First-principles data

r2SCAN+rVV10 gives Cmcm YGe(001) on P-31m CaSb2O6(10-12) (remark: this method failed a lab check: work of separation) a work per unit area to separate the interface into two free surfaces of 2.32 J/m².

r2SCAN+rVV10 gives a film of Ti(0001) on Ti5Si3(10−10) (Mn5Si3 type) a reversible work per unit area to separate the interface into two free surfaces of 4.27 J/m², a W_ad (capped at 2γ_metal) of 4.27 J/m², a wetting angle θ of 39 degrees and an interface spacing of 2.02 angstrom.

r2SCAN+rVV10 predicts that a cubic Au(100)/tetragonal MnPt(001) junction has a work per unit area to separate the interface into two free surfaces of 3.86 J/m², a minimum distance across the interface d_min of 2.76 angstrom and a work function of Au minus that of MnPt of 0.66 eV.

r2SCAN+rVV10 predicts that a monoclinic XeF4(100)/cubic BN(110) junction has a work per unit area to separate the interface into two free surfaces of 1.60 J/m², a minimum distance across the interface d_min of 1.33 angstrom and an interfacial dipole of 1.49 eV.

r2SCAN+rVV10 predicts that P6/mmm ZrB2(11-20) on Fd-3m Gd2Sn2O7(110) (remark: this method failed a lab check: work of separation) has a work per unit area to separate the interface into two free surfaces of 1.89 J/m².

r2SCAN+rVV10 predicts that a tetragonal CuBSe2(110)/monoclinic La2SiO5(10-1) junction has a work per unit area to separate the interface into two free surfaces of 0.52 J/m², a minimum distance across the interface d_min of 1.99 angstrom and an interfacial dipole of 0.41 eV.

r2SCAN+rVV10 gives a cubic RbHgF3(110)/tetragonal MgF2(110) junction a work per unit area to separate the interface into two free surfaces of 1.05 J/m², a minimum distance across the interface d_min of 1.93 angstrom and an interfacial dipole of -0.89 eV.

r2SCAN+rVV10 predicts that a tetragonal Cu2ZnSnSe4(100)/orthorhombic Sb2S3(100) junction has a work per unit area to separate the interface into two free surfaces of 0.495 J/m², a minimum distance across the interface d_min of 2.22 angstrom and an interfacial dipole of 0.227 eV.

r2SCAN+rVV10 predicts that a cubic La2Hf2O7(110)/rhombohedral Sb2TeSe2(0001) junction has a work per unit area to separate the interface into two free surfaces of 0.27 J/m² and a minimum distance across the interface d_min of 3.16 angstrom.

r2SCAN+rVV10 gives a hexagonal MoTe2(0001)/rhombohedral Sb2Te3(0001) junction a work per unit area to separate the interface into two free surfaces of 0.270 J/m², a minimum distance across the interface d_min of 3.76 angstrom and an interfacial dipole of -0.0417 eV.

r2SCAN+rVV10 gives a film of Na(110) on Ga2O3(010) (β-gallia structure) (remark: this method failed its lab check) a reversible work per unit area to separate the interface into two free surfaces of 1.84 J/m², a W_ad (capped at 2γ_metal) of 0.53 J/m² and a wetting angle θ of 0 degrees.

r2SCAN+rVV10 gives a hexagonal Os(10-10)/orthorhombic Nb2C(100) junction a work per unit area to separate the interface into two free surfaces of 4.51 J/m², a minimum distance across the interface d_min of 2.22 angstrom and a work function of Os minus that of Nb2C of 1.76 eV.